First-principles data

* Ba5Bi4 in Cmce, No. 64: r2SCAN+rVV10 calculated band gap 0.20 eV
* InNiRuZr in F-43m, No. 216: DFT-r2SCAN net moment 0.20 μB/atom
* I4/mmm Mn3Ga(001) on F-43m ZnTe(100): r2SCAN+rVV10 shortest distance across 2.62 Å, interface dipole -1.48 eV
* Bi3CuPr5 in P63/mcm, No. 193: r2SCAN+rVV10 nearest neighbours (Pr–Cu) 2.97 Å, nearest neighbours (Pr–Bi) 3.27 Å, nearest neighbours (Pr–Pr) 3.29 Å
* Co3Ru in P-6m2, No. 187: DFT-r2SCAN largest atomic moment 1.94 μB, magnetisation 0.00 T, size of the spin polarisation at Fermi level 0.00 %, lead of parallel spins over the best other order -24 meV per magnetic atom
* Br8Cs2Pb3 in C2/m, No. 12: r2SCAN shifted to the HSE06 gap + spin-orbit coupling onset of direct absorption at 1 per μm 3.54 eV, calculated onset above band gap 0.16 eV, onset of direct absorption at 10 per μm 3.76 eV, direct absorption at 589 nm 0.00 per μm, efficiency of an ideal solar cell 0.5 μm thick by direct absorption 1.3 %
* FeB-type HfSi, electrons as charge carriers: r2SCAN + spin-orbit coupling (remark: The undoped crystal's own electrons and holes change the coefficient by 10 μV/K or more up to 10²¹ per cm³ at 300 K, up to 10²¹ at 600 K and up to 10²¹ at 900 K, and the second set's often at heavier doping and lower temperature too. Those values hang on the overlap, and on giving electrons and holes the same relaxation time. HSE06 gives these bands no gap) Seebeck coefficient at 600 K (doping 1e+18 per cm³) -27 μV/K, Seebeck coefficient at 600 K (doping 1e+19 per cm³) -28 μV/K, Seebeck coefficient at 600 K (doping 1e+20 per cm³) -29 μV/K, Seebeck coefficient at 600 K (doping 1e+21 per cm³) -37 μV/K
* S2Se in C2, No. 5: r2SCAN and r2SCAN+rVV10 static permittivity 6.0
* Mn2Pd3Cu in Pmmm: DFT-r2SCAN shear modulus 63.7 GPa, Young's modulus 168 GPa, Poisson ratio 0.31, density 9.57 g/cm³, hydrostatic bulk modulus 151 GPa, universal anisotropy index 1.3
* NSc2, (001)-oriented film, about 7 Å thick, with Al for the outermost Sc: DFT-HSE06 work function 3.00 eV
* As4MgSn2Zn in I-4, No. 82: r2SCAN+rVV10 vibrational free energy (50 K) 30 meV/atom, vibrational free energy (100 K) 26 meV/atom, vibrational free energy (200 K) 5 meV/atom, vibrational free energy (298 K) -27 meV/atom, vibrational free energy (600 K) -166 meV/atom, vibrational free energy (1000 K) -411 meV/atom
* SrAu4Sb4 in I4/m: PET-OMAD-S (machine-learned potential) volume 24.7 Å³/atom
* AlPSSe3 in P1: AFQMC cohesive energy 3.520 eV/atom
* Al4Ir5Mn in P4/mmm, No. 123: DFT-r2SCAN states at the Fermi level per eV per atom of its element (Mn 3d) 0.18, states at the Fermi level per eV per atom of its element (Ir 5d) 0.18, states at the Fermi level per eV per atom of its element (Al 3p) 0.049
* Al3Co4Si in P4/mmm, No. 123: DFT-PBEsol plasma energy (carriers by spin, majority) 3.3 eV, states at Fermi level (carriers by spin, majority) 0.29 per eV per atom, electron phonon coupling lambda (carriers by spin, majority) 0.27, transport electron phonon coupling (carriers by spin, majority) 0.29, plasma energy (carriers by spin, minority) 2.3 eV, states at Fermi level (carriers by spin, minority) 0.18 per eV per atom
* BrLa3O2RuSbSi in P4/nmm, No. 129: DFT-r2SCAN density 6.57 g/cm³, energy above competing phases 19 meV/atom, cohesive energy 5.93 eV/atom, states at Fermi level 0.22 per eV per atom